According to r2SCAN+rVV10, AgSnBr$_{3}$ (space group Cm) has a magnetic moment per formula unit of 0.00 μB.

According to DFT-r2SCAN, La$_{3}$Si$_{2}$ (space group Cmmm) (remark: the magnetic order is undecided) has a total magnetic moment of 0.00 μB/formula unit.

According to DFT-HSE06, NaScSe2 (space group R-3m) has a magnetic moment of 0.00 μB per formula unit.

According to DFT-r2SCAN, Ag3As (space group Pmmn) has a net magnetic moment of 0.00 μB/formula unit.

At the DFT-r2SCAN level, Hf$_{3}$ZrN$_{2}$ (space group Amm2) shows a total magnetic moment of 0.00 μB per formula unit.

According to DFT-r2SCAN, LiMgRuSn (space group F$\bar{4}$3m) has a total magnetic moment per formula unit of 0.00 μB.

According to r2SCAN+U, Mn(BF$_{4}$)F (space group C2/c) has a magnetic moment of 0.00 μB/formula unit.

At the HSE06+D3 level, ZrCl$_{2}$ (zirconium(II) chloride) (space group P$\bar{6}$m2) shows a magnetic moment of 0.00 μB/formula unit.

At the DFT-r2SCAN level, NbCoRuRh (space group Pmmm) shows a total magnetic moment of 0.00 μB/formula unit.

At the DFT-r2SCAN level, ThMn6Ga2Sn4 (space group P6/mmm) (remark: the magnetic order is undecided) shows a total magnetization per formula unit of 21.01 μB.

At the DFT-r2SCAN level, Ba4CaTiNb2O12 (space group Cm) shows a total spin moment per formula unit of 0.00 μB.

According to PBE+U, Ni$_{2}$AlO$_{4}$ (space group Fd$\bar{3}$m) has a net moment per formula unit of 3.00 μB.

At the DFT-r2SCAN level, LiTiNbPd (space group P4/nmm) shows a magnetic moment of 0.00 μB per formula unit.

According to DFT-r2SCAN, TlBa7(BO3)6 (space group R-3) has a magnetic moment of 1.00 μB/formula unit.

According to r2SCAN+rVV10, TlSrCl$_{3}$ (space group Pnma) has a total magnetic moment of 0.00 μB/formula unit.

According to DFT-PBEsol, In$_{27}$As$_{26}$I (space group F$\bar{4}$3m) has a magnetic moment of 0.00 μB per formula unit.

According to DFT-r2SCAN, PrNiSi (space group P4/nmm) (remark: another spin order may be lower) has a total spin moment of 2.54 μB/formula unit.

According to DFT-r2SCAN, LiMg$_{3}$Mn$_{2}$H$_{12}$ (space group P$\bar{4}$m2) has a total spin moment of 3.00 μB per formula unit.

At the DFT-r2SCAN level, MgMn$_{6}$Sn$_{6}$ (space group P6/mmm) (remark: other calculations of this phase find no net moment) shows a total magnetic moment of 20.45 μB per formula unit.

According to r2SCAN+rVV10, ZnBeO$_{2}$ (space group I$\bar{4}$2d) has a net moment per formula unit of 0.00 μB.

According to vdW-DF-C09, Co$_{9}$Ni$_{2}$Ir (space group P$\bar{6}$2m) (remark: another spin order may be lower) has a magnetic moment per formula unit of 16.29 μB.

At the DFT-HSE06 level, ilmenite NiTiO3 (space group R-3) (remark: not the ground state) shows a total magnetization per formula unit of 2.0 μB.

At the DFT-r2SCAN level, Fe$_{3}$Ni (space group P4/mbm) shows a total spin moment per formula unit of 9.09 μB.

According to rVV10, Mo$_{2}$TaVSe$_{8}$ (space group Pmm2) (remark: another spin order may be lower) has a net moment of 0.66 μB/formula unit.

At the vdW-DF-cx level, Hf$_{4}$Mn$_{3}$Ir (space group Pmmm) shows a total magnetization per formula unit of 1.12 μB.

At the DFT-r2SCAN level, V$_{2}$CrNi (space group P4$_{2}$/mmc) shows a net magnetisation of 0.00 μB per formula unit.

According to DFT-r2SCAN, Co$_{5}$InAl$_{4}$ (space group P4/mmm) has a total magnetization per formula unit of 0.00 μB.

According to DFT-HSE06, Cr$_{2}$Pd$_{2}$AgAu$_{3}$ (space group Fmmm) (remark: another spin order may be lower) has a magnetic moment of 8.91 μB per formula unit.

According to DFT-r2SCAN, tetragonal spinel CoV$_{2}$O$_{4}$ has a magnetic moment per formula unit of 0.00 μB.

According to r2SCAN+rVV10, (C6H16O3N2)Cl2·H2O (space group P1) has a total magnetic moment of 0.00 μB per formula unit.

At the optB88-vdW level, CoMn (space group P3m1) (remark: another spin order may be lower) shows a net moment of 0.96 μB/formula unit.

At the DFT-PBEsol level, DyCuPb (space group P4/nmm) (remark: another spin order may be lower) shows a total magnetic moment of 4.82 μB/formula unit.